r2SCAN, harmonic gives Ge3 Ni5 [#15] a vibrational entropy at 298 K by r2SCAN of 255.2 J/(mol K), a highest phonon at Γ without the LO shift by r2SCAN of 315 cm⁻¹, a most imaginary phonon (negative, or 0 if there is none) by r2SCAN of 0 cm⁻¹, a lowest optical phonon at Γ (negative if imaginary) by r2SCAN of 30 cm⁻¹, a mean phonon frequency by r2SCAN of 179 cm⁻¹ and a zero-point energy by r2SCAN of 33.4 meV per atom.
r2SCAN+U gives O7 Sc2 V2 [#2] a vibrational entropy (50 K) of 9 J/(mol K), a vibrational entropy (100 K) of 40 J/(mol K), a vibrational entropy (200 K) of 120 J/(mol K), a vibrational entropy (298 K) of 192 J/(mol K), a vibrational entropy (600 K) of 355 J/(mol K) and a vibrational entropy (1000 K) of 488 J/(mol K).
DFT (r2SCAN) gives S5 Ti1 U2 [#62] an energy above hull of 50 meV/atom, a cohesive energy of 5.57 eV/atom, a states at Fermi level of 0.23 per eV per atom, an unenhanced Sommerfeld coefficient of 4.32 mJ/(mol K²), a density of 7.18 g/cm³ and a formation energy with spin-orbit coupling of -1.753 eV/atom.
PBEsol+DMFT predicts that a (11-20)-oriented Mg2 Rh1 Sr1 surface [#160] (d_slab = 6.9 Å) has an electronic heat capacity coefficient γ of 6.332 mJ/(mol K²).
DFT (r2SCAN) predicts that Ge1 Ni7 P2 Sb2 [#139] has an energy above hull of 87 meV/atom, a cohesive energy of 4.33 eV/atom, a states at Fermi level of 0.41 per eV per atom, an unenhanced Sommerfeld coefficient of 11.5 mJ/(mol K²), a density of 7.56 g/cm³ and a formation energy with spin-orbit coupling of -0.302 eV/atom.
DFT (r2SCAN) gives Cu2 La2 O2 S1 Te1 [#99] a vibrational entropy (50 K) of 40.0 J/(mol K), a vibrational entropy (100 K) of 105.6 J/(mol K), a vibrational entropy (200 K) of 206.4 J/(mol K), a vibrational entropy (298 K) of 276.0 J/(mol K), a vibrational entropy (600 K) of 408.8 J/(mol K) and a vibrational entropy (1000 K) of 509.6 J/(mol K).
DFT (r2SCAN) gives fluorite-type nickel disilicide (NiSi2) a specific heat at 300 K of 0.570 J/(g K) and an electrons part of heat capacity of 0.6 J/(mol K).
DFT (r2SCAN) predicts that Au2 Ni1 Zn1 [#99] has an energy above hull of 50 meV/atom, a cohesive energy of 3.33 eV/atom, a states at Fermi level of 0.42 per eV per atom, an unenhanced Sommerfeld coefficient of 3.96 mJ/(mol K²), a density of 14.69 g/cm³ and a formation energy with spin-orbit coupling of -0.098 eV/atom.
DFT (r2SCAN) gives ordered Si0.875Sn0.125 [#121] a lowest optical phonon at the zone centre (negative if imaginary) of 117.4 cm⁻¹, a mean linear thermal expansion coefficient at 300 K of 2.989 10⁻⁶/K, a mean Grüneisen parameter at 300 K of 0.501, a heat capacity at constant pressure at 300 K of 20.48 J/(mol K) and an entropy at 298.15 K of 21.63 J/(mol K).
PBEsol+DMFT gives Ti2InC MAX phase an electronic heat capacity coefficient γ of 3.084 mJ/(mol K²).
r2SCAN+U gives La1 Mn5 O15 Sr4 [#2] an energy above hull of 15 meV/atom, a states at Fermi level of 0.10 per eV per atom, an unenhanced Sommerfeld coefficient of 6.0 mJ/(mol K²) and a density of 5.95 g/cm³.
PET-OMAD-S (machine-learned potential) gives MgSiO3 post-perovskite [Cmcm] a lowest optical phonon at the zone centre (negative if imaginary) of 206.8 cm⁻¹, a mean linear thermal expansion coefficient at 300 K of 8.511 10⁻⁶/K, a mean Grüneisen parameter at 300 K of 1.605, a heat capacity at constant pressure at 300 K of 83.00 J/(mol K) and an entropy at 298.15 K of 58.10 J/(mol K). As measured, MgSiO3 (enstatite, Pbca) has a Grüneisen parameter of 1.23 (300 K). As measured, MgSiO3 (phase not stated) has a linear thermal expansion coefficient of 12 10⁻⁶/K, a heat capacity of 81.4 J/(mol K) (295.3 K, sample contained 5.6% Mg2SiO4; corrected for free silica) and a standard entropy of 67.77 J/(mol K) (298 K).
PBEsol+DMFT at 600 K with a fixed double counting predicts that Fe3 Ga2 Mn6 Si1 Ti6 [#164] (double counting: fixed, bands: pbesol, kelvin: 600) has a magnetic ions' share of the states at the poorer edge of the gap by DMFT, taken as 0 if there is no gap or a wide band sets it of 0.00 % and an electronic heat capacity coefficient by DMFT of 175 mJ/(mol K²).
DFT (r2SCAN) gives Ca1 Co1 Ir1 Si2 [#119] an energy above hull of 0.0 meV/atom, a cohesive energy of 5.44 eV/atom, a states at Fermi level of 0.30 per eV per atom, an unenhanced Sommerfeld coefficient of 3.50 mJ/(mol K²), a density of 7.30 g/cm³ and a formation energy with spin-orbit coupling of -0.778 eV/atom.
DFT (r2SCAN) gives Ge4 Ta3 U2 [#62] an energy above hull of 0.0 meV/atom, a cohesive energy of 6.07 eV/atom, a states at Fermi level of 0.60 per eV per atom, an unenhanced Sommerfeld coefficient of 12.78 mJ/(mol K²), a density of 12.79 g/cm³ and a formation energy with spin-orbit coupling of -0.499 eV/atom.
PBEsol+DMFT gives ordered HfTa0.5Nb0.5Ge [#71] an electronic heat capacity coefficient γ of 3.207 mJ/(mol K²).